Simulation summary

Task: estimate the r2SCAN result for ORb₁₀ (#123).
Answer: D_calc 1.37 g cm⁻³ and crystal binding energy relative to isolated atoms 1.16 eV per atom

Q: What does r2SCAN give for MgNb₈O₁₄ (#55)?
A: The D_calc is 6.05 g cm⁻³, the formation energy ΔE_cp relative to the most competing phases is 88 meV/atom and the crystal binding energy relative to isolated atoms is 6.64 eV per atom.

Q: What does vdW-DF3-opt2 give for B₄BiN₄ (#166)?
A: The D_calc is 4.06 g cm⁻³ and the density of states at the Fermi level is 0.05 per eV per atom.

Q: What does r2SCAN give for cryolite-type F₆InNa₃?
A: The D_calc is 3.72 g cm⁻³, the formation energy ΔE_cp relative to the most competing phases is -25 meV/atom and the crystal binding energy relative to isolated atoms is 4.04 eV per atom.

Q: What does r2SCAN+D3(BJ) give for AlGaN₂ (#11)?
A: The D_calc is 3.717 g cm⁻³, the average nearest-neighbor distance ⟨d_NN⟩ is 1.837 Å, the unit cell dimension a is 4.822 Å, the b-axis length is 2.881 Å, the c lattice constant is 8.208 Å and the β (conventional cell) is 102.3 degrees.

Q: What does r2SCAN give for CdS₄Ti₂ (#227)?
A: The D_calc is 3.90 g cm⁻³, the formation energy ΔE_cp relative to the most competing phases is 57 meV/atom, the crystal binding energy relative to isolated atoms is 4.53 eV per atom and the density of states at the Fermi level is 0.62 per eV per atom.

Task: estimate the rev-vdW-DF2 result for NbRe₃S₂Se₆ (#187).
Answer: D_calc 8.238 g cm⁻³, average nearest-neighbor distance ⟨d_NN⟩ 2.505 Å, unit cell dimension a 3.332 Å, c lattice constant 24.94 Å and average nearest-neighbor distance at the 6-coordinate Re site 2.495 Å

Q: What does r2SCAN+rVV10 give for AgC₂F₆O₆S₂ (#2)?
A: The D_calc is 3.02 g cm⁻³, the formation energy ΔE_cp relative to the most competing phases is 174 meV/atom and the crystal binding energy relative to isolated atoms is 4.16 eV per atom.